Simulation summary

| compound | symmetry | case | functional | remark | defect formation energy at mid-gap [eV] |
|---|---|---|---|---|---|
| 4H-stannic sulfide | - | O dopant on a S site (O_{S}), site 2b at 1/3 2/3 0.38, in the growth that favours it most | r2SCAN+rVV10 with HSE06 band edges | - | 0.71 |
| KNaNdTaO5 | P4/nmm | N dopant on an O site (N_{O}), site 2c at 0.25 0.25 0.97, in the growth that favours it most | r2SCAN with HSE06 band edges | - | 1.53 |
| RuIn3 intermetallic | P42/mnm | C dopant on an In site (C_{In}), site 4c at 0 0.5 0, in the growth that favours it most | r2SCAN with HSE06 band edges | further charges may be stable | 2.91 |
| Ca2Bi2Se5 | P-3m1 | Er on Ca's site, in the growth that favours it most | r2SCAN+rVV10 with HSE06 band edges | - | -0.07 |
| cadmium telluromolybdate (CdMoTeO6) | P-421m | F dopant on an O site (F_{O}), site 4e at 0.18 0.68 0.43, in the growth that favours it most | r2SCAN+rVV10 with HSE06 band edges | further charges may be stable | 0.09 |
| potassium lanthanum sulfide (KLaS2) | R-3m | vacant La site (Va_{La}), in the growth that favours it most | r2SCAN+rVV10 with HSE06 band edges | further charges may be stable | 2.62 |
| 1T-stannic selenide | - | vacant Se site (Va_{Se}), in the growth that favours it most | r2SCAN+rVV10 with HSE06 band edges | further charges may be stable | 0.92 |
| alpha-molybdenum(IV) telluride | - | vacant Te site (Va_{Te}), in the growth that favours it most | r2SCAN+rVV10 with HSE06 band edges | - | 2.40 |
| bixbyite indium sesquioxide | - | N interstitial (N_{i}), in the growth that favours it most | r2SCAN with HSE06 band edges | further charges may be stable | 4.35 |
| C4H4BrN2NaO3 | C2/c | vacant C site (Va_{C}), site 8f at 0.21 0.05 0.67, in equilibrium with the phases into which the crystal would decompose | r2SCAN+rVV10 with HSE06 band edges | - | 0.61 |
| alpha-arsenic(III) telluride | C2/m | Sn dopant on an As site (Sn_{As}), site 4i at 0.29 0 0.86, in the growth that favours it most | r2SCAN+rVV10 with HSE06 band edges | - | 0.37 |
| Zn2TeSe | P-4m2 | Ni dopant on a Zn site (Ni_{Zn}), in the growth that favours it most | r2SCAN+rVV10 with HSE06 band edges | - | 0.55 |